Simulation summary

La$_{17.7}$Hf$_{11.3}$Al$_{8.7}$O$_{62.3}$ glass by r2SCAN+rVV10 (remark: a learned potential made the glass) => mean Born effective charge of aluminum 2.77 e, mean Born effective charge of hafnium 4.69 e, mean Born effective charge of lanthanum 4.12 e, mean Born effective charge of oxygen -2.41 e
Ti$_{23.6}$Bi$_{7.3}$Pb$_{5.5}$O$_{63.6}$ glass by r2SCAN+rVV10 (remark: a learned potential made the glass) => mean Born effective charge of bismuth 4.57 e, mean Born effective charge of oxygen -2.69 e, mean Born effective charge of lead 3.36 e, mean Born effective charge of titanium 5.05 e